r²SCAN gives CuAl4 (C2/m) a unit-cell volume (10 atoms) of 149.1 Å³.
LDA predicts that Mg2TiHfO6 (R3) has a unit-cell volume (hexagonal axes) of 314.1 Å³ and a number of formula units Z of 3.
r²SCAN gives Ca2RhPd3Ge4 (P-4m2) a unit-cell volume (Z = 1) of 183.8 Å³.
LDA predicts that GaGeSb (R-3m) has a unit-cell volume (hexagonal axes, Z = 6) of 476.9 Å³.